Task: estimate the DFT (r2SCAN) result for CoRuAl2 (P4/mmm).
Answer: shortest Co–Al distance 2.50 Å and shortest Ru–Al distance 2.55 Å

Q: What does DFT (r2SCAN) give for AgAuF4 (I4/mcm)?
A: The shortest Au–F distance is 1.95 Å and the shortest Ag–F distance is 2.50 Å.